We ran r²SCAN+rVV10 on Ba10Ga4O [I222, #23] and found that its volume of the conventional unit cell is 1187 Å³, its number of atoms in the cell is 30 and its volume per atom is 39.57 Å³.
When NiPtRu2 [Cmmm, #65] is calculated with AM05, the volume of the conventional unit cell is 104.2 Å³ and the number of formula units Z is 2.
When Cu3Pt2 [I4/mmm, #139] is calculated with HSE06, the volume of the conventional unit cell (10 atoms) is 132.5 Å³.
We ran r2SCAN on Bi2IrO6 [Pc, #7] and found that its volume of the conventional unit cell is 233.6 Å³, its number of formula units Z is 2 and its volume per atom is 12.98 Å³.
When CoGeZr2 [P2_1/m, #11] is calculated with MACE-MPA-0 (machine-learned potential), the volume of the conventional unit cell (Z = 2) is 144.3 Å³.
We ran PET-MAD-S 1.6 (machine-learned potential) on Bi2InTl [P4/mmm, #123] and found that its volume of the conventional unit cell (Z = 1) is 123.8 Å³.
We ran HSE06 on Al4GeO8 [Cmm2] and found that its volume of the conventional unit cell is 238.2 Å³, its number of formula units Z is 2 and its volume per atom is 9.160 Å³.
We ran r2SCAN on CSi13 [Imm2, #44] and found that its volume of the conventional unit cell (28 atoms) is 517.7 Å³ and its volume per atom is 18.49 Å³.
We ran r2SCAN on BiGaPbTe4 [I-4m2, #119] and found that its volume of the conventional unit cell (Z = 2) is 484.0 Å³.
When Tm3Lu [P63/mmc] is calculated with r2SCAN, the volume of the conventional unit cell is 242.8 Å³, the number of atoms in the cell is 8 and the volume per atom is 30.35 Å³.
We ran HSE06 on columbium carbide [Cmcm, #63] and found that its volume of the conventional unit cell (Z = 4) is 97.40 Å³.
When Mg8SrZn4 [I4/mmm, #139] is calculated with r2SCAN, the volume of the conventional unit cell is 539.5 Å³ and the number of atoms in the cell is 26.
When S4Zr5 [I4/m, #87] is calculated with r2SCAN, the volume of the conventional unit cell (Z = 2) is 370.2 Å³.
We ran PBE on LiCd [Pm-3m] and found that its volume of the conventional unit cell is 37.34 Å³, its number of formula units Z is 1 and its volume per atom is 18.67 Å³.
When Ga2InPAs2 [Imm2] is calculated with r2SCAN, the volume of the conventional unit cell is 283.9 Å³ and the number of atoms in the cell is 12.
We ran PBEsol on KNi4P3 [P4/mmm, #123] and found that its volume of the conventional unit cell is 123.2 Å³, its number of formula units Z is 1 and its volume per atom is 15.40 Å³.
We ran SevenNet-0 (machine-learned potential) on FeGeRuTi [F-43m, #216] and found that its volume of the conventional unit cell is 212.5 Å³ and its number of atoms in the cell is 16.
We ran HSE06 on AlAuScZn [F-43m, #216] and found that its volume of the conventional unit cell is 272.6 Å³ and its number of atoms in the cell is 16.
When Bi2Se3O10 [C2/c] is calculated with PET-MAD-S 1.6 (machine-learned potential), the volume of the conventional unit cell (60 atoms) is 896.3 Å³ and the volume per atom is 14.94 Å³.
When TaZn7 [Fm-3m] is calculated with HSE06, the volume of the conventional unit cell (32 atoms) is 489.0 Å³.
We ran PBE on GdOs2B2 [Fddd] and found that its volume of the conventional unit cell is 594.4 Å³ and its number of atoms in the cell is 40.
We ran PET-OMAD-S+D3(BJ) (machine-learned potential) on AsIn2Sb [Pmm2, #25] and found that its volume of the conventional unit cell is 363.2 Å³ and its number of formula units Z is 3.
When Sr3Pb5O8 [I4mm] is calculated with r2SCAN, the volume of the conventional unit cell is 603.3 Å³, the number of atoms in the cell is 32 and the volume per atom is 18.85 Å³.
We ran r2SCAN on Ni3Si2Ti [P-6m2, #187] and found that its volume of the conventional unit cell (Z = 1) is 72.34 Å³ and its volume per atom is 12.06 Å³.